DFT results

Within DFT (r2SCAN), La4IrPd2 [C2/m, No. 12] is found to have an E_f of -0.72 eV atom⁻¹.

ThMn2Ge2 [I4/mmm] was studied in DFT (r2SCAN), where its average Th vibrational frequency ωav equals 91 cm-1, its average Mn vibrational frequency ωav equals 185 cm-1 and its average Ge vibrational frequency ωav equals 173 cm-1.

Within r²SCAN+U, ZnFe2V3O11 [P-1, No. 2] is found to have a V/N of 12.3 Å³ per atom.

Mg3NiGa3Ge2 [P-62m] was studied in DFT (r2SCAN), where its unscreened intraband plasma energy equals 4.62 eV, its minimum unscreened plasma energy over polarizations equals 3.83 eV, its ħω of the lowest plasmon equals 15.14 eV, its solar-weighted absorptance of an optically thick sample equals 37 %, its T_vis of a 10 nm film equals 10 % and its spectral width of the indefinite-permittivity range equals 0.00 eV.

glassy GaGeAsSe (atomic ratio Ga:Ge:As:Se = 25:20:24:31) was studied in r²SCAN+rVV10 (remark: a learned potential made the glass), where its ρ equals 4.967 g/cm3, its Young's modulus (Y) equals 49.136 GPa, its average coordination number equals 3.377, its average bond length d_avg equals 2.472 Å and its formation energy equals -0.236 eV atom⁻¹.

Fe(C4H4N8)(SCN)2·2H2O [P-1] was studied in r²SCAN+rVV10, where its electric field gradient Vzz at S equals 21.6 ×10²¹ V/m², its EFG asymmetry parameter η at the S site equals 0.09, its S quadrupolar coupling constant CQ (absolute value) equals 36.3 MHz and its highest zero-field quadrupole resonance frequency of the S nuclei equals 18.2 MHz.

Mg2MnHgTe4 [P3m1] was studied in DFT (r2SCAN) (remark: not the ground state; without LO-TO splitting), where its maximum zone-center phonon frequency (no LO-TO splitting) equals 269 cm-1.

Within DFT (r2SCAN), Ca2MgCu3 [P6_3/mmc, No. 194] is found to have a plasma energy ħω_p of 4.85 eV, a Fermi-surface rms average of vF of 5.47 ×10⁵ m/s, a ρ·λ of 12.9 ×10⁻¹⁶ Ω m², a smallest principal plasma frequency of 4.84 eV, a largest principal plasma frequency of 4.85 eV and a resistivity–mean free path product along the best axis of 12.8 ×10⁻¹⁶ Ω m².

Within DFT (r2SCAN), KNb4O6 [P4/mmm, No. 123] is found to have a magnetization M of 0.00 μ_B/atom.

Within r²SCAN+U, CaMn2PuO6 [Cm, No. 8] is found to have a plasma energy ħω_p of 2.17 eV, a Fermi-surface rms average of vF of 2.03 ×10⁵ m/s, a ρ·λ of 28.3 ×10⁻¹⁶ Ω m², a smallest principal plasma frequency of 1.91 eV, a largest principal plasma frequency of 2.33 eV and a resistivity–mean free path product along the best axis of 25.3 ×10⁻¹⁶ Ω m².

Pd8GaAl2 [Immm] was studied in DFT (r2SCAN), where its unscreened intraband plasma energy equals 4.62 eV, its minimum unscreened plasma energy over polarizations equals 4.11 eV, its −ε1/ε2 at 633 nm equals 0.35, its solar-weighted absorptance of an optically thick sample equals 35 %, its T_vis of a 10 nm film equals 23 % and its spectral width of the indefinite-permittivity range equals 0.00 eV.

Within DFT (r2SCAN), Sc3Ir2PdAl3 [P-62m, No. 189] is found to have an elastic stiffness C11 of 158 GPa, an elastic stiffness C12 of 132 GPa, an elastic stiffness C13 of 125 GPa, an elastic stiffness C33 of 155 GPa and an elastic stiffness C44 of 60.8 GPa.

Within r²SCAN+rVV10, MnRhSe4 [P2/m] is found to have a layer height h from lowest to highest nucleus of 2.91 Å, an interlayer spacing in the crystal of 5.29 Å and a minimum interlayer atom–atom distance of 3.28 Å.

InNbO4 (indium niobate) [C2/m, No. 12] (at 600 K) was studied in DFT (r2SCAN), where its 3rd-order/2nd-order force ratio in percent for thermal displacements with classical statistics equals 20, its percent of heat-carrying phonon scattering due to four-phonon processes equals 14 and its percentage of κ_lat carried by phonon coherences equals 18.

In3GaSe2S2 [R3m] was studied in HSE06+D3(BJ) (remark: without LO-TO splitting), where its maximum zone-center phonon frequency (no LO-TO splitting) equals 302 cm-1.

Within DFT (r2SCAN), Sr2Cu2Ga [C2/c] is found to have a volume-normalized absorption cross section of a small nanosphere in water (400–700 nm) of 33 μm²/μm³ and a volume-normalized absorption cross section of a small nanosphere in water (700–1350 nm) of 5.0 μm²/μm³.